Compound, Symmetry, Case, Method, Remark, Result
Ge2 La1 Li1, "Pnma, #62", -, HSE06 + spin-orbit coupling, -, undoped carriers of each sign (300 K) 7.9e+20 per cm³; undoped carriers of each sign (600 K) 8.3e+20 per cm³; undoped carriers of each sign (900 K) 9e+20 per cm³
YGa6 on AlGaN2(10-10), -, -, r2SCAN, -, interface energy 1.16 J/m²
Ag(001) on an Al-terminated V2AlC(0001) substrate, -, -, r2SCAN+rVV10, -, work of separation 2.51 J/m²; work of adhesion (at most twice the metal's surface energy) 2.51 J/m²; contact angle 20 degrees; spacing 2.17 Å
Ag2GeF6, P21/c, -, r2SCAN, -, mean on site force constant (Ag) 51 N/m; mean on site force constant (Ge) 584 N/m; mean on site force constant (F) 145 N/m
film of ThOS(001) on AlAs(100), -, -, r2SCAN+rVV10, -, work of separation 1.24 J/m²; shortest distance across 2.46 Å; interface dipole -0.679 eV
Cs2 Se4 Tl1 V1 (100) surface, "I-42m, #121", 8.4-Å-thick slab, r2SCAN+D3(BJ), -, surface energy 0.26 J/m2
Ba3ZnIn2, Cmmm, -, r2SCAN, -, nearest neighbours (Ba–Zn) 3.53 Å; nearest neighbours (Ba–In) 3.63 Å
ordered Na0.8Li0.2I, "Immm, #71", -, PBEsol, -, hole mass (harmonic mean over directions) 0.738 m_e; shear modulus (Hill average) 9.88 GPa; Young's modulus (Hill average) 25.05 GPa; Poisson's ratio (Hill average) 0.267; longitudinal speed of sound in a polycrystal 2.833 km/s
Bi2 Pb1 Se4, "R-3m, #166", -, HSE06+D3, -, volume 27.5 Å³/atom
Br6 Li1 Na1 Os1, "P-31c, #163", -, r2SCAN+rVV10 shifted to the HSE06 gap, -, refractive index at long wavelengths 2.26; electronic permittivity 5.13; refractive index at 589 nm 2.04; birefringence at long wavelengths 0.111; birefringence at 589 nm 0.653; onset of direct absorption at 1 per μm 1.40 eV
ordered Ti2Ga0.5Al0.5, "P4/mmm, #123", -, r2SCAN, -, permittivity at 633 nm (ε1) -2.0; permittivity at 633 nm (ε2) 25
Pb on In2AsP(110), -, -, r2SCAN, -, interface energy 0.55 J/m²
ilmenite-type zinc metagermanate, -, -, r2SCAN, -, electronic permittivity by r2SCAN 4.01
Co5 Ni6 Rh1, "Cmmm, #65", -, r2SCAN + spin-orbit coupling, -, spin magnetisation 1.34 T
Ti2RhIrAs2, Pm, "As vacancy, site 1b at 0.12 0.5 0.88", r2SCAN with HSE06 band edges, further charges may be stable, zero phonon line (hole capture at charge -1) 0.88 eV; relaxation energy (hole capture at charge -1) 0.10 eV; emission peak if radiative (hole capture at charge -1) 0.78 eV; emission width at 300 K (hole capture at charge -1) 0.17 eV
film of RuB2(001) on ZnAs(001), -, -, r2SCAN+rVV10, this method failed a lab check: work of separation, work of separation 2.15 J/m²